Calculated properties

Q: What does r2SCAN+SOC give for HfZn3AlGa2 intermetallic [C2/m]?
A: The volume of the unit cell (Z = 2) is 247.9 Å³.

Q: What does DFT (LDA) give for HfZr3Ir4Sb4 (hafnium zirconium iridium antimonide) [P-42m]?
A: The volume of the unit cell is 251.0 Å³ and the number of formula units Z is 1.

Q: What does DFT-r2SCAN give for Ba4Ta2O9 [C2/c]?
A: The volume of the unit cell (60 atoms) is 997.8 Å³.

Q: What does DFT-r2SCAN give for Ag7ZnMnGa7O8S8 [P1]?
A: The volume of the unit cell (Z = 1) is 566.7 Å³.